{"formula": "InBiS₃", "sg": "Pnma", "case": "H at an interstitial site (Hᵢ)", "xc": "r2SCAN+rVV10 with HSE06 band edges", "remark": "further charges may be stable", "zero-phonon line (ZPL) for hole capture at q = -1 [eV]": 2.02, "Franck-Condon shift dFC for capture of a hole by a center of charge -1 [eV]": 1.61}
{"formula": "GeSi3O8", "sg": "P3221", "case": "F on O's site, site 6c at 0.06 0.85 0.56", "xc": "r2SCAN with HSE06 band edges", "remark": "further charges may be stable", "zero-phonon line (ZPL) for hole capture at q = -1 [eV]": 4.21, "Franck-Condon shift dFC for capture of a hole by a center of charge -1 [eV]": 2.36, "average phonon energy ⟨ħω⟩ for hole trapping at a defect of charge -1 [meV]": 50, "lower-bound Huang-Rhys factor for capture of a hole by the defect with charge -1": 47.3, "classical hole capture barrier from the configuration coordinate diagram (initial charge -1) [eV]": 0.37, "peak photon energy emitted if hole capture by the -1 charge state is radiative [eV]": 1.86}
{"formula": "ZrSiO4", "sg": "I41/amd", "case": "F on O's site", "xc": "r2SCAN with HSE06 band edges", "zero-phonon line (ZPL) for hole capture at q = 0 [eV]": 5.27, "Franck-Condon shift dFC for capture of a hole by a center of charge 0 [eV]": 0.82, "average phonon energy ⟨ħω⟩ for hole trapping at a defect of charge 0 [meV]": 92, "lower-bound Huang-Rhys factor for capture of a hole by the defect with charge 0": 8.9, "classical hole capture barrier from the configuration coordinate diagram (initial charge 0) [eV]": 6.08, "peak photon energy emitted if hole capture by the 0 charge state is radiative [eV]": 4.46}
{"formula": "NbInO₄", "sg": "P2/c", "case": "Nb-on-In antisite (NbIn)", "xc": "r2SCAN with HSE06 band edges", "zero-phonon line (ZPL) for hole capture at q = +1 [eV]": 3.68, "Franck-Condon shift dFC for capture of a hole by a center of charge +1 [eV]": 0.62, "average phonon energy ⟨ħω⟩ for hole trapping at a defect of charge +1 [meV]": 82, "peak photon energy emitted if hole capture by the +1 charge state is radiative [eV]": 3.06}
{"formula": "CdHg₃S₄", "sg": "Pmn2₁", "case": "vanadium substituting for Cd", "xc": "r2SCAN+rVV10 with HSE06 band edges", "remark": "further charges may be stable", "zero-phonon transition energy for electron capture by the q = +2 defect [eV]": 0.56, "dFC (electron capture, initial charge state +2) [eV]": 0.29, "mean phonon energy ħω for electron capture at q = +2 [meV]": 34, "S (Huang–Rhys, lower bound) for e⁻ capture at q = +2": 8.4, "classical barrier height Eb for radiationless electron capture at defect charge +2 [eV]": 0.06}
{"formula": "DyI₃O₉", "sg": "P2₁/c", "case": "O self-interstitial (Oᵢ)", "xc": "r2SCAN with HSE06 band edges", "zero-phonon transition energy for electron capture by the q = -1 defect [eV]": 2.09, "dFC (electron capture, initial charge state -1) [eV]": 1.10, "mean phonon energy ħω for electron capture at q = -1 [meV]": 56, "classical barrier height Eb for radiationless electron capture at defect charge -1 [eV]": 0.22, "vertical emission energy for radiative electron capture by the -1 state [eV]": 0.99, "luminescence band width at room temperature for capture of an electron by the defect with charge -1 [eV]": 0.66}
{"formula": "orthorhombic Sb2Se3", "sg": "Pnma", "case": "H on Se's site, site 4c at 0.37 0.25 0.55", "xc": "r2SCAN+rVV10 with HSE06 band edges", "remark": "further charges may be stable", "zero-phonon line (ZPL) for hole capture at q = -1 [eV]": 0.85, "Franck-Condon shift dFC for capture of a hole by a center of charge -1 [eV]": 0.50, "average phonon energy ⟨ħω⟩ for hole trapping at a defect of charge -1 [meV]": 12, "lower-bound Huang-Rhys factor for capture of a hole by the defect with charge -1": 42.8, "classical hole capture barrier from the configuration coordinate diagram (initial charge -1) [eV]": 0.06}
{"formula": "MgCa₂BaSi₂O₈", "sg": "P3̄", "case": "Al substituting for Si (AlSi)", "xc": "r2SCAN with HSE06 band edges", "zero-phonon transition energy for electron capture by the q = 0 defect [eV]": 5.56, "dFC (electron capture, initial charge state 0) [eV]": 1.58, "mean phonon energy ħω for electron capture at q = 0 [meV]": 58, "S (Huang–Rhys, lower bound) for e⁻ capture at q = 0": 27.0, "classical barrier height Eb for radiationless electron capture at defect charge 0 [eV]": 2.52, "vertical emission energy for radiative electron capture by the 0 state [eV]": 3.99}
{"formula": "orthorhombic SiSe₂", "case": "F substituting for Se (FSe)", "xc": "DFT-HSE06", "zero-phonon transition energy for electron capture by the q = +1 defect [eV]": 1.41}
{"formula": "ZrSi₂O₆", "sg": "C2/c", "case": "Zr vacancy (VZr)", "xc": "r2SCAN with HSE06 band edges", "remark": "further charges may be stable", "zero-phonon line (ZPL) for hole capture at q = -3 [eV]": 3.57}